DFT results

compound, symmetry, functional, result, measured
Ir2HfAl, P4/mmm, DFT-r2SCAN, energy above hull (E_hull) 40 meV/atom; atomisation energy per atom 7.08 eV per atom; N(EF) 0.33 per eV per atom; bare Sommerfeld coefficient 3.16 mJ/(mol K²); crystal density 15.98 g/cm^3; ΔEf with SOC -1.015 eV per atom, -
Cu3Ti-type Cu3Sn, -, DFT-r2SCAN, energy above hull (E_hull) 32 meV/atom; atomisation energy per atom 3.70 eV per atom; N(EF) 0.26 per eV per atom; bare Sommerfeld coefficient 2.48 mJ/(mol K²); crystal density 9.16 g/cm^3; ΔEf with SOC 0.034 eV per atom, "density 8.9 g/cm³ (orthorhombic Cu3Ti type), formation enthalpy -32.8 kJ/mol (orthorhombic Cu3Ti type)"
LaYRhPd, Amm2, DFT-r2SCAN, energy above hull (E_hull) 31 meV/atom; atomisation energy per atom 5.23 eV per atom; N(EF) 0.60 per eV per atom; bare Sommerfeld coefficient 5.68 mJ/(mol K²); crystal density 7.88 g/cm^3, -
SrY2Rh9, R-3m, DFT-r2SCAN, energy above hull (E_hull) 0.0 meV/atom; atomisation energy per atom 5.39 eV per atom; N(EF) 0.97 per eV per atom; bare Sommerfeld coefficient 27.4 mJ/(mol K²); crystal density 9.47 g/cm^3, -
SrNiRuGa2, I-4m2, DFT-r2SCAN, energy above hull (E_hull) 16 meV/atom; atomisation energy per atom 4.08 eV per atom; N(EF) 0.29 per eV per atom; bare Sommerfeld coefficient 3.45 mJ/(mol K²); crystal density 6.84 g/cm^3, -
Sc4Pd2Pt, R-3m, DFT-r2SCAN, energy above hull (E_hull) 86 meV/atom; atomisation energy per atom 5.17 eV per atom; N(EF) 0.61 per eV per atom; bare Sommerfeld coefficient 10.01 mJ/(mol K²); crystal density 7.09 g/cm^3; ΔEf with SOC -0.878 eV per atom, -
RbK2SnSb3, Cm, r²SCAN+rVV10, energy above hull (E_hull) 18 meV/atom; atomisation energy per atom 2.57 eV per atom; N(EF) 0.015 per eV per atom; bare Sommerfeld coefficient 0.28 mJ/(mol K²); crystal density 4.01 g/cm^3; ΔEf with SOC -0.492 eV per atom, -
Sc8PtAl2, Immm, DFT-r2SCAN, energy above hull (E_hull) 74 meV/atom; atomisation energy per atom 4.53 eV per atom; N(EF) 0.63 per eV per atom; bare Sommerfeld coefficient 16.4 mJ/(mol K²); crystal density 4.25 g/cm^3; ΔEf with SOC -0.426 eV per atom, -
VMn4Al3, P4/mmm, DFT-r2SCAN, energy above hull (E_hull) 50 meV/atom; atomisation energy per atom 3.84 eV per atom; N(EF) 0.45 per eV per atom; bare Sommerfeld coefficient 8.40 mJ/(mol K²); crystal density 5.20 g/cm^3, -
CaMgNi2In4, Amm2, DFT-r2SCAN, energy above hull (E_hull) 51 meV/atom; atomisation energy per atom 3.15 eV per atom; N(EF) 0.39 per eV per atom; bare Sommerfeld coefficient 7.44 mJ/(mol K²); crystal density 6.60 g/cm^3, -
In2Sn5, R-3m, DFT-r2SCAN, energy above hull (E_hull) 179 meV/atom; atomisation energy per atom 2.84 eV per atom; N(EF) 0.52 per eV per atom; bare Sommerfeld coefficient 8.47 mJ/(mol K²); crystal density 7.23 g/cm^3; ΔEf with SOC 0.182 eV per atom, -
Y2RhGa6, P-3m1, DFT-r2SCAN, energy above hull (E_hull) 102 meV/atom; atomisation energy per atom 4.06 eV per atom; N(EF) 0.62 per eV per atom; bare Sommerfeld coefficient 13.14 mJ/(mol K²); crystal density 7.07 g/cm^3, -
Rb2LiCrS4, Fddd, r²SCAN+rVV10, energy above hull (E_hull) 89 meV/atom; atomisation energy per atom 3.54 eV per atom; N(EF) 0.49 per eV per atom; bare Sommerfeld coefficient 9.28 mJ/(mol K²); crystal density 2.82 g/cm^3, -
Mg3ZnIn3, Cmmm, DFT-r2SCAN, energy above hull (E_hull) 59 meV/atom; atomisation energy per atom 2.05 eV per atom; N(EF) 0.38 per eV per atom; bare Sommerfeld coefficient 6.23 mJ/(mol K²); crystal density 5.16 g/cm^3, -
Tm2Mo2C3, C2/m, DFT-r2SCAN, energy above hull (E_hull) 38 meV/atom; N(EF) 0.33 per eV per atom; bare Sommerfeld coefficient 5.46 mJ/(mol K²); crystal density 9.38 g/cm^3, -
Ba2RuZnN, P4/mmm, r²SCAN+rVV10, energy above hull (E_hull) 91 meV/atom; atomisation energy per atom 3.87 eV per atom; N(EF) 0.51 per eV per atom; bare Sommerfeld coefficient 6.00 mJ/(mol K²); crystal density 6.10 g/cm^3, -
Y2Ru3RhSi4, P-4m2, DFT-r2SCAN, energy above hull (E_hull) 0.0 meV/atom; atomisation energy per atom 6.16 eV per atom; N(EF) 0.38 per eV per atom; bare Sommerfeld coefficient 9.0 mJ/(mol K²); crystal density 7.02 g/cm^3, -
La3Ni8Sn, R3m, DFT-r2SCAN, energy above hull (E_hull) 125 meV/atom; atomisation energy per atom 4.60 eV per atom; N(EF) 0.71 per eV per atom; bare Sommerfeld coefficient 20.2 mJ/(mol K²); crystal density 8.84 g/cm^3; ΔEf with SOC -0.248 eV per atom, -
Pd14AgSn, P4/mmm, DFT-r2SCAN, energy above hull (E_hull) 6 meV/atom; atomisation energy per atom 4.11 eV per atom; N(EF) 1.24 per eV per atom; bare Sommerfeld coefficient 46.9 mJ/(mol K²); crystal density 11.64 g/cm^3; ΔEf with SOC -0.140 eV per atom, -
Sc6FeP2, Pmc2_1, DFT-r2SCAN, energy above hull (E_hull) 57 meV/atom; atomisation energy per atom 4.72 eV per atom; N(EF) 0.58 per eV per atom; bare Sommerfeld coefficient 12.24 mJ/(mol K²); crystal density 3.75 g/cm^3, -
Nb2Ru3Pd3, Pmmm, DFT-r2SCAN, energy above hull (E_hull) 53 meV/atom; atomisation energy per atom 5.77 eV per atom; N(EF) 0.67 per eV per atom; bare Sommerfeld coefficient 12.72 mJ/(mol K²); crystal density 11.34 g/cm^3, -
Sr2PdIn7, P-4m2, DFT-r2SCAN, energy above hull (E_hull) 71 meV/atom; atomisation energy per atom 2.91 eV per atom; N(EF) 0.36 per eV per atom; bare Sommerfeld coefficient 8.4 mJ/(mol K²); crystal density 6.58 g/cm^3, -
CaPt2Sb2, P2_1/m, DFT-r2SCAN, energy above hull (E_hull) 68 meV/atom; atomisation energy per atom 4.49 eV per atom; N(EF) 0.36 per eV per atom; bare Sommerfeld coefficient 4.20 mJ/(mol K²); crystal density 9.84 g/cm^3; ΔEf with SOC -0.755 eV per atom, -
Ba5Bi2Sb, Pbam, r²SCAN+rVV10, energy above hull (E_hull) 31 meV/atom; atomisation energy per atom 3.54 eV per atom; N(EF) 0.09 per eV per atom; bare Sommerfeld coefficient 1.76 mJ/(mol K²); crystal density 5.79 g/cm^3; ΔEf with SOC -1.148 eV per atom, -
MgNi2Zn, I4/mmm, DFT-r2SCAN, energy above hull (E_hull) 46 meV/atom; atomisation energy per atom 3.30 eV per atom; N(EF) 0.27 per eV per atom; bare Sommerfeld coefficient 2.56 mJ/(mol K²); crystal density 6.93 g/cm^3, -
AuGaCl5, C2/c, r²SCAN+rVV10, energy above hull (E_hull) 35 meV/atom; atomisation energy per atom 2.84 eV per atom; N(EF) 0.06 per eV per atom; bare Sommerfeld coefficient 0.98 mJ/(mol K²); crystal density 3.99 g/cm^3; ΔEf with SOC -0.926 eV per atom, -
Y3Rh, Pnma, DFT-r2SCAN, energy above hull (E_hull) 0.0 meV/atom; atomisation energy per atom 4.97 eV per atom; N(EF) 0.91 per eV per atom; bare Sommerfeld coefficient 8.60 mJ/(mol K²); crystal density 5.63 g/cm^3, -
LaNi2Pt, R-3m, DFT-r2SCAN, energy above hull (E_hull) 97 meV/atom; atomisation energy per atom 5.28 eV per atom; N(EF) 0.86 per eV per atom; bare Sommerfeld coefficient 8.12 mJ/(mol K²); crystal density 10.09 g/cm^3; ΔEf with SOC -0.555 eV per atom, -
Rb7Au4H, C2/m, DFT-r2SCAN, energy above hull (E_hull) 34 meV/atom; atomisation energy per atom 2.01 eV per atom; N(EF) 0.51 per eV per atom; bare Sommerfeld coefficient 14.5 mJ/(mol K²); crystal density 4.87 g/cm^3; ΔEf with SOC -0.204 eV per atom, -
Sc4NbGa3, I4/mcm, DFT-r2SCAN, energy above hull (E_hull) 0.0 meV/atom; atomisation energy per atom 4.47 eV per atom; N(EF) 0.40 per eV per atom; bare Sommerfeld coefficient 7.60 mJ/(mol K²); crystal density 5.19 g/cm^3, -
LaCoSn3, Cmmm, DFT-r2SCAN, energy above hull (E_hull) 23 meV/atom; atomisation energy per atom 4.11 eV per atom; N(EF) 0.50 per eV per atom; bare Sommerfeld coefficient 5.90 mJ/(mol K²); crystal density 7.49 g/cm^3; ΔEf with SOC -0.427 eV per atom, -
Sr3PtI3, P2_1/m, r²SCAN+rVV10, energy above hull (E_hull) 26 meV/atom; atomisation energy per atom 3.83 eV per atom; N(EF) 0.32 per eV per atom; bare Sommerfeld coefficient 5.18 mJ/(mol K²); crystal density 5.19 g/cm^3; ΔEf with SOC -1.470 eV per atom, -